Within Boltzmann transport in two models of scattering (r2SCAN's bands fitted to HSE06's, with spin-orbit coupling), BiCuTe2 (P3m1) (temperature: 600, bands: hse06, doping: 19) is found to have a two-signed thermopower at 600 K of 0.0 μV K⁻¹.